crystal & symmetry & system & theory & remark & magnetic moment [μB per atom] \\
\hline
Li$_2$CeBr$_4$Cl$_2$ & C2/m & - & r2SCAN+rVV10 & - & 0.00 \\
ZnCrO$_4$ & Cmcm & - & r2SCAN+rVV10 & - & 0.00 \\
RbPd$_2$AuS$_4$ & Cmmm & - & r2SCAN+rVV10 & - & 0.00 \\
Tb$_3$Os & Pnma & - & r2SCAN meta-GGA & 4f moments left out & 0.00 \\
NaIn$_2$AlTe$_4$ & I222 & - & r2SCAN+rVV10 & - & 0.00 \\
KTl$_2$CrO$_4$ & Imm2 & - & r2SCAN+U & - & 0.12 \\
L12 Fe3Pt & Pm-3m & (111) surface, 8.6 Å film & r2SCAN meta-GGA & - & 2.38 \\
La$_2$Lu$_3$Pb$_3$ & P6$_3$/mcm & - & r2SCAN meta-GGA & - & 0.00 \\
AgCoF$_3$ & R$\bar{3}$c & - & r2SCAN+U & - & 0.00 \\
Cs$_2$NaAlP$_2$ & Ibam & - & vdW-DF3-opt2 & - & 0.00 \\
Li$_2$CuVS$_4$ & P$\bar{4}$2m & - & r2SCAN+rVV10 & - & 0.00 \\
SbTeI & Pnma & - & rev-vdW-DF2 & - & 0.00 \\
Ba6Fe3Ge5Te5 & R-3m & - & DFT (PBE) & - & 0.30 \\
Ba$_3$Ca$_2$Au$_2$Te$_2$ & R$\bar{3}$m & - & DFT (PBEsol) & - & 0.00 \\
PtIn3 & Cmce & - & DFT (PBE) & - & 0.00 \\
α-PtO2 & P-3m1 & - & r2SCAN+rVV10 & - & 0.00 \\
CaSb$_2$S$_4$ & R$\bar{3}$m & - & optB86b-vdW & - & 0.00 \\
Mn$_3$Co$_4$Ga & P4/mmm & - & r2SCAN meta-GGA & - & 1.51 \\
antifluorite Li$_2$S & - & - & r2SCAN+rVV10 & - & 0.00 \\
K$_4$Pt$_2$B & I4/mmm & - & r2SCAN meta-GGA & - & 0.00 \\
NaBaOsH$_7$ & P1 & - & r2SCAN meta-GGA & - & 0.00 \\
SrTa$_2$O$_6$ & P$\bar{3}$1m & - & r2SCAN meta-GGA & - & 0.00 \\
HT-TiPtGe & - & - & r2SCAN meta-GGA & - & 0.00 \\
RhSbSe$_3$ & Pnma & - & r2SCAN+rVV10 & - & 0.00 \\